vdW-DF-cx run on MgLaAgAu (R3m) finished: volume of the conventional unit cell (hexagonal axes, Z = 3) = 272.7 Å³
DFT-r2SCAN run on K₄ZnO₂S (Cmmm) finished: volume of the unit cell = 376.5 Å³, number of formula units Z = 2